| Formula | Functional | Electron barrier from the first layer into the second layer [eV] | Calculated energy gap of the first layer [eV] | Calculated energy gap of the second layer [eV] |
|---|---|---|---|---|
| β-AlGaO3–β-Al1.5In0.5O3 heterointerface on β-AlGaO3(001) | a dielectric-dependent hybrid+SOC | -0.221 | 6.349 | 6.143 |